Computed values

BaSr$_3$Be$_4$Si$_4$ (P$\bar{3}$m1) / r2SCAN / E$_{form}$: -0.3 eV atom⁻¹
PtSi$_2$ (Fm$\bar{3}$m) / r2SCAN / closest Pt–Si contact distance: 2.50 angstrom
Mg$_8$Rh$_2$Pt (C2/m) / r2SCAN / abs. cross section per particle volume (small sphere in water, 400–700 nm): 20 μm²/μm³ / abs. cross section per particle volume (small sphere in water, 700–1350 nm): 5.1 μm²/μm³
Rb$_2$AgBiF$_6$ (P2$_1$/c) / r2SCAN / V$_{zz}$ at the Rb nucleus: -2.40 ×10²¹ V/m² / Rb quadrupolar asymmetry parameter η$_Q$: 0.49 / Rb NQCC (absolute value): 7.76 MHz / highest Rb NQR frequency: 4.03 MHz / V$_{zz}$ at the Ag nucleus: -1.17 ×10²¹ V/m² / Ag quadrupolar asymmetry parameter η$_Q$: 0.35
Sr2Mo0.25Fe0.75O4 (Immm), random alloy / r2SCAN+U / mixing energy: -59.4 meV per atom / ΔH$_{mix}$/[x(1 − x)]: -2.219 eV per shared site / net spin moment m$_s$: 0.00 μB/atom / mass density: 5.26 g/cm³ / unit-cell volume increase over the Vegard value: 2.1 %
Zn$_8$Al (I4/mmm) / r2SCAN / absorptive part of the interband relative permittivity at 3 eV: 14 / absorptive part of the interband relative permittivity at 5 eV: 1.6
ZnAl$_2$GeAs$_4$ (I$\bar{4}$2m) / HSE06 with spin-orbit coupling / HSE06 direct–fundamental gap difference including SOC: 0.22 eV / decrease in the HSE06 bandgap on including SOC: 0.11 eV
Hf$_3$Mn$_2$Co (P4/mmm) / revTPSS / volume per atom: 15 Å^3/atom
rubidium zinc phosphate (RbZnPO$_4$) (P2$_1$) / r2SCAN / energy separation between the two highest valence bands: 0.06 eV
NdMnO3 (Pnma) / r2SCAN+U / average phonon wavenumber: 323 cm^-1 / Θ$_D$ from the first moment of the phonon DOS: 620 K / maximum phonon gap: 0 cm^-1 / zero-point energy: 60.1 meV per atom / specific heat at constant volume at 298 K: 0.404 J g⁻¹ K⁻¹
monoclinic gallium monotelluride, +3% uniaxial deformation along [010] / r2SCAN+D3(BJ) / lowest zone-center optical phonon frequency (negative if imaginary): 40.51 cm^-1
AgCuSb2Se4 (C2) / r2SCAN+rVV10 / optical dielectric constant (real part, 633 nm): 17 / imaginary part of the dielectric constant at a wavelength of 633 nm: 16
a-Al$_{0.25}$Si$_{0.125}$O$_{0.625}$, point defect Cu$_\text{Al}$, site-averaged / HSE06 (remark: this method failed its lab check; a learned potential made the glass; HSE06 spreads holes too much in silica; only 3 of 6 sites gave a value) / Hubbard correlation energy U_eff of the center with charge -1: 2.69 eV
TiNi$_4$Ir (F$\bar{4}$3m) / r2SCAN / n(Ti 3d) per atom summed over filled states: 2.9 / centroid of the occupied Ti 3d PDOS (E$_F$ = 0): -2.33 eV / n(Ni 3d) per atom summed over filled states: 8.8 / centroid of the occupied Ni 3d PDOS (E$_F$ = 0): -2.18 eV / n(Ir 5d) per atom summed over filled states: 8.1 / centroid of the occupied Ir 5d PDOS (E$_F$ = 0): -2.96 eV
CuAg (P6/mmm) / r2SCAN+D3(BJ)-ATM / computed E$_g$: 0.0 eV
MgNi2Si2 (Cmcm) / r2SCAN / density of states N(E) averaged over approximately E$_F$ ± 0.4 eV: 0.325 states/eV per atom